DFT results

formula	symmetry	functional	remark	result
Ce2Fe2O5S2	I4/mmm	r2SCAN meta-GGA	-	antiferromagnetic ordering temperature 463 K; TMF 1530 K; Weiss constant θ -1680 K; magnon band width 155 meV; maximum magnon propagation speed 40 km s⁻¹
Pt6 Ta1 Ti1	P4/mmm	r2SCAN meta-GGA	-	antiferromagnetic ordering temperature 107 K; TMF 127 K; magnon band width 123 meV; maximum magnon propagation speed 26 km s⁻¹
CuHg(SeO3)2	P21/c	r2SCAN+U	Some of its fitted couplings may be false, so none of these values can be relied on	antiferromagnetic ordering temperature 7.7 K; TMF 12 K; Weiss constant θ 3.5 K; magnon band width 9.8 meV; maximum magnon propagation speed 1.9 km s⁻¹; minimum spin-wave velocity 1.2 km s⁻¹
Sr3AgO4	P4/mmm	r2SCAN meta-GGA	-	antiferromagnetic ordering temperature 253 K; TMF 412 K; Weiss constant θ 399 K; magnon band width 394 meV
Cs1 Fe1 Lu1 Se3	P2_1/m	r2SCAN+rVV10	-	antiferromagnetic ordering temperature 54 K; TMF 571 K; Weiss constant θ 536 K; magnon band width 197 meV
InGeWO6	P42nm	r2SCAN+U	-	antiferromagnetic ordering temperature 23 K; TMF 31 K; Weiss constant θ -34 K; magnon band width 17 meV; maximum magnon propagation speed 12 km s⁻¹; minimum spin-wave velocity 5.3 km s⁻¹
Al1 Cr1 Mg1 S4	Imma	r2SCAN meta-GGA	-	antiferromagnetic ordering temperature 30 K; TMF 57 K; Weiss constant θ 2.7 K; magnon band width 20 meV; maximum magnon propagation speed 3.6 km s⁻¹; minimum spin-wave velocity 0.35 km s⁻¹
CrCo2Zn2	I4/mmm	r2SCAN meta-GGA	-	antiferromagnetic ordering temperature 304 K; TMF 410 K; magnon band width 275 meV; maximum magnon propagation speed 25 km s⁻¹; minimum spin-wave velocity 18 km s⁻¹
Mg1 O20 Ru4 Sr10	I4/m	r2SCAN meta-GGA	With all its spins parallel, the crystal lies 35 meV per spin above this order in r2SCAN, which is far less than in the model. So its spins don't follow the model, and none of these values can be relied on	antiferromagnetic ordering temperature 177 K; TMF 361 K; Weiss constant θ -199 K
LiTlFe2Cl8	C2/m	r2SCAN+U+rVV10	-	antiferromagnetic ordering temperature 6.4 K; TMF 14 K; Weiss constant θ -14 K
Sr2CoO2Cl2	I4/mmm	r2SCAN meta-GGA	-	antiferromagnetic ordering temperature 170 K; TMF 371 K; Weiss constant θ -315 K; magnon band width 72 meV; maximum magnon propagation speed 31 km s⁻¹; minimum spin-wave velocity 0.40 km s⁻¹
F6 Fe1 Zr1	Immm	r2SCAN+U	-	antiferromagnetic ordering temperature 1.8 K; TMF 4.0 K; Weiss constant θ -5.0 K